DFT results

- La2 Mg1 Mn1 O8 Sr2 (C2/m, monoclinic): r2SCAN+U electron density-of-states effective mass 2.7 m_e, effective density of states for electrons at T = 300 K 1.1e+20 per cm³, separation between the lowest conduction band and the next one of the same spin 0.11 eV, m_h* 2.8 m_e, m*_DOS,h 4.0 m_e, N_v at 300 K 2e+20 per cm³
- ordered Rb0.5K2.5P (P3m1, trigonal), ε_biax = -0.75% in the (0001) plane: HSE06 strain component in the direction normal to (0001) 0.283 %
- 1L PbI2 on a NbN (100) electrode: r2SCAN+rVV10 (remark: the sheet didn't stay whole) energy per unit area to separate the interface into unrelaxed slabs 0.791 J m-2, equilibrium interlayer distance d_eq 3.10 angstrom, contact work function 3.25 eV, change in vacuum level upon adsorption of the 2D material 0.944 eV
- Co1 Rh3 (Pm-3m, cubic): r2SCAN mean Bader atomic volume of cobalt 10.1 Å³, mean Bader atomic volume of rhodium 14.3 Å³
- Hf4 Mn1 Ru3 (Pmmm, orthorhombic): r2SCAN C11 395 GPa, C12 106 GPa, C13 104 GPa, C22 321 GPa, C23 161 GPa, C33 327 GPa
- Mo1 Nb2 Se8 W1 (Pmm2, orthorhombic), +2.25% strain applied along the [100] axis: rev-vdW-DF2 D(E) averaged from about 0.4 eV below to about 0.4 eV above E_F 0.432 states/eV per atom, ΔE vs. the undeformed cell 4.098 meV per atom, uniaxial stress (tension positive) 2.913 GPa
- O-Al-Mg glass (28.6 at.% Al and 14.3 at.% Mg, balance O), Nb at the Al position: HSE06 (remark: this method failed its lab check; a learned potential made the glass) standard deviation over sites of the +2/+1 transition level above the valence band edge 0.12 eV, standard deviation over sites of the +1/0 transition level above the valence band edge 0.08 eV, standard deviation over sites of the 0/-1 transition level above the valence band edge 0.46 eV
- Ag1 P1 S1 (Pnma, orthorhombic): r2SCAN with independent particles and HSE06's gap, at long wavelengths long-wavelength birefringence in the independent-particle approximation 0.148, zero-frequency IPA refractive index n(0) 2.93